cubic CaF₂(110) on monoclinic SrBi₂O₄(100)
functional: r²SCAN+rVV10
work per unit area to separate the interface into two free surfaces: 0.34 J/m2
shortest interatomic distance across the interface: 2.56 Å
interfacial dipole energy: 0.24 eV

V0.25Nb0.75B2 (P6/mmm), random alloy
functional: r2SCAN
volume: 8.9 Å³ per atom

YAlTeO₆ (P-31c), O vacancy
functional: r²SCAN with HSE06 band edges
remark: further charges may be stable
emission linewidth at 300 K for electron capture by the +1 charge state: 0.75 eV

ZrPtIn₅ (P4/mmm)
functional: PET-MAD-S 1.6 (machine-learned potential)
volume: 22.3 Å³ per atom

LiRh₅In₆ (Pmmn)
functional: r²SCAN+rVV10
volume: 16.4 Å³ per atom

amorphous Zn50Ge25W20Al5 oxide
functional: r²SCAN+rVV10
remark: a learned potential made the glass
mass per unit volume: 5.36 g cm⁻³

LaCuF5 (C2/c)
functional: r2SCAN
magnetic moment: 0.00 μB per atom

La₃PdCu₃ (Imm2)
functional: r2SCAN
elastic modulus c44: 13.1 GPa
elastic modulus c55: 10.0 GPa
elastic modulus c66: 19.3 GPa

MoPtAl₂ (P4/mmm)
functional: HSE06
lowest Γ-point phonon frequency excluding acoustic modes (imaginary reported as negative): 100.4 cm-1

InAs3O9 (Cc)
functional: r2SCAN
remark: signs depend on the cell's orientation
linear electrooptic coefficient r23 (ionic term): -0.58 pm/V
linear electrooptic coefficient r42 (ionic term): -0.27 pm/V
linear electrooptic coefficient r33 (ionic term): 0.24 pm/V
linear electrooptic coefficient r11 (ionic term): -0.40 pm/V
linear electrooptic coefficient r13 (ionic term): 0.22 pm/V
linear electrooptic coefficient r51 (ionic term): 0.14 pm/V

Dy₄Te₃S₄ (C2/m)
functional: the Bethe-Salpeter equation for an X-ray absorption spectrum (on r²SCAN's bands)
remark: at one of S's 2 sites
BSE absorption cross-section at the first S K-edge peak: 0.24 Mb

Ta₄Nb₂C₅ (C2/m)
functional: LDA
magnetic moment: 0.00 μB per atom